Pb3Hg3SeTeS4 in Cm / DFT-HSE06 (remark: doubtful: it includes the strain energy of another functional's geometry) / E_mix (ref. Pb3Hg3SeTe5 and Pb3Hg3SeS5, both Cm): 27.51 meV/atom